We ran r²SCAN on MgTiZn2 in Fm-3m and found that its mean free path of electrons at 300 K is 9.732 nm. We ran r²SCAN on ZrTiB4 in P6/mmm (m/n superlattice, m = 1, n = 1) and found that its mean free path of electrons at 300 K is 42.07 nm.